As3Cs4Mg2PPb2 [Fmm2, no. 42], same cell size and shape as Cs4Mg2Cd2As3P by DFT-PBEsol -> minimum optical phonon frequency ω_min at the Γ point (imaginary modes negative) -73.42 1/cm
Cl6InTl2Y [R3, no. 146] by PET-OMat-S (machine-learned potential) -> minimum optical phonon frequency ω_min at the Γ point (imaginary modes negative) 30.88 1/cm
CaPbSSe [P4mm, no. 99] by DFT-r2SCAN -> minimum optical phonon frequency ω_min at the Γ point (imaginary modes negative) 34.19 1/cm
δ-NbNi3 by PET-OMat-S (machine-learned potential) -> minimum optical phonon frequency ω_min at the Γ point (imaginary modes negative) 130.7 1/cm